Computed values

When Cl1 Cs1 I2 Pb1 (space group Pmmm) is calculated with revTPSS, the unit cell volume is 222.1 Å³, the number of formula units Z is 1 and the volume per atom is 44.43 Å³.
We ran r2SCAN on Hg1 K2 Si1 Te4 (space group I$\bar{4}$2m) and found that its unit cell volume (Z = 2) is 540.9 Å³.
We ran r2SCAN on CdHg3S2Te2 (space group R3m) and found that its unit cell volume (hexagonal axes, 24 atoms) is 732.8 Å³.
We ran PBEsol on SbOF (space group R-3m) and found that its unit cell volume (hexagonal axes) is 273.0 Å³ and its number of atoms in the cell is 18.
We ran SevenNet-l3i5+D3(BJ) (machine-learned potential) on Br6 Na1 Pb1 Tl1 (space group P312) and found that its unit cell volume is 295.5 Å³ and its number of atoms in the cell is 9.
When Ag2 Bi1 Cl6 Tl1 (space group R3) is calculated with r2SCAN, the unit cell volume (hexagonal axes, 30 atoms) is 850.6 Å³ and the volume per atom is 28.35 Å³.
We ran PBEsol on ordered Mg$_{0.5}$Cd$_{0.5}$Te (space group I$\bar{4}$2d) and found that its unit cell volume (16 atoms) is 541.1 Å³.
When As2 Nb3 P2 Ta1 (space group Cm) is calculated with PET-OMAD-S (machine-learned potential), the unit cell volume is 261.7 Å³ and the number of formula units Z is 2.